We ran r2SCAN meta-GGA on Cu2Pd2Sb (R-3m) and found that its calculated energy band gap is 0.00 eV. When Br6Cs2HgSn (R-3) is calculated with SCAN, the calculated energy band gap is 0.38 eV. We ran HSE06 hybrid DFT on CoNiP2Y (I-4m2) and found that its calculated energy band gap is 0.00 eV. Measurements on P2O5 (amorphous) find an optical gap of 8.6 eV (UV absorption edge). When P2O5 (P63/mmc) is calculated with HSE06+D3, the calculated energy band gap is 3.12 eV. When Mg2SnZn (Fm-3m) is calculated with HSE06 hybrid DFT, the calculated energy band gap is 0.00 eV. When Sr3Ca3As4N2 (P-62m) is calculated with r2SCAN meta-GGA, the calculated energy band gap is 0.36 eV. When S2Se2SnTi (Cm) (uniaxial [010] strain of -0.8%) is calculated with HISS, the calculated energy band gap is 0.00 eV. When Rb2SSeSiTe (C2/m) is calculated with HSE06 hybrid DFT, the calculated energy band gap is 3.02 eV. We ran r²SCANh on Bi11Sc12NbO48 (C2) and found that its calculated energy band gap is 2.61 eV. When ordered Mg0.4Hg0.2Cd0.4S (I-4m2) (at a pressure of 1.5 GPa) is calculated with DFT-LDA, the calculated energy band gap is 1.09 eV. We ran HSE06 hybrid DFT on RbCr4TiSe8 (C2/m) and found that its calculated energy band gap is 0.80 eV. We ran r²SCAN+rVV10 on Cl7Ga2OSb (P2_1/m) and found that its calculated energy band gap is 4.28 eV.